First-principles data

the study of a defect (r2SCAN+rVV10, against HSE06's band edges) predicts that an interstitial H atom in AgAlAs₂Li₂ (I4̄2d, No. 122) has a formation energy of the defect with the Fermi level at mid-gap, under growth conditions that favour it of 2.00 eV.